Simulation summary

We ran r²SCAN+U on orthorhombic manganese(II) metasilicate (space group Pbcn, #60) and found that its high-frequency edge of the phonon DOS is 1106 cm-1, its average phonon frequency ⟨ω⟩ is 450 cm-1, its Debye temperature θ_D from the average phonon frequency is 864 K, its widest phononic band gap is 128 cm-1, its zero-point energy correction is 83.7 meV atom⁻¹ and its heat capacity per unit mass at constant volume and 298 K is 0.651 J/(g K).
When CaCuO2 (space group Cmcm) is calculated with DFT-r2SCAN, the high-frequency edge of the phonon DOS is 662 cm-1, the maximum longitudinal phonon frequency at the Gamma point is 660 cm-1, the average phonon frequency ⟨ω⟩ is 305 cm-1, the Debye temperature θ_D from the average phonon frequency is 584 K and the zero-point energy correction is 56.6 meV atom⁻¹.
We ran DFT-r2SCAN on orthorhombic CaCuIn2 (space group Cmcm, #63) and found that its high-frequency edge of the phonon DOS is 193 cm-1, its average phonon frequency ⟨ω⟩ is 122 cm-1, its Debye temperature θ_D from the average phonon frequency is 234 K, its widest phononic band gap is 0 cm-1, its zero-point energy correction is 22.7 meV atom⁻¹ and its heat capacity per unit mass at constant volume and 298 K is 0.290 J/(g K).
We ran DFT-r2SCAN on ZnTa2O6 (space group Imm2) and found that its high-frequency edge of the phonon DOS is 954 cm-1, its maximum longitudinal phonon frequency at the Gamma point is 954 cm-1, its average phonon frequency ⟨ω⟩ is 356 cm-1, its Debye temperature θ_D from the average phonon frequency is 683 K, its widest phononic band gap is 125 cm-1 and its zero-point energy correction is 66.3 meV atom⁻¹.